CdHgSeTe (space group P3m1) was studied in r²SCAN, where its cell volume V equals 129.4 Å³ and its number of formula units Z equals 1.
Ti4Cr2CN (space group P-3m1) was studied in GGA-PBE, where its unit cell volume equals 102.9 Å³, its number of formula units Z equals 1 and its volume per atom equals 12.86 Å³.
AsCHfTi (space group P3m1) was studied in GGA-PBEsol, where its volume of the conventional unit cell equals 57.58 Å³ and its number of atoms in the cell equals 4.
AuGe2Zr (space group P4/mmm) was studied in TM, where its cell volume V equals 69.54 Å³ and its number of atoms in the cell equals 4.
Within r2SCAN+rVV10, Na3PoS2 (space group Ibam) is found to have a unit cell volume of 593.8 Å³ and a number of formula units Z of 4.
Within r2SCAN, at 300 K with vibrations, Rb (space group Im-3m) is found to have a cell volume V (2 atoms) of 200.1 Å³.
Nb3ZrBi2P2 (space group P3m1) was studied in OFR2, where its volume of the unit cell equals 159.1 Å³, its number of formula units Z equals 1 and its volume per atom equals 19.88 Å³.
Within PET-MAD-S 1.6+D3(BJ) (machine-learned potential), arsenic(III) sulfide (space group C2/m) (remark: doubtful: it relaxed to a cell whose proportions differ from the given one's by over 8%) is found to have a volume of the unit cell of 448.5 Å³ and a number of atoms in the cell of 20.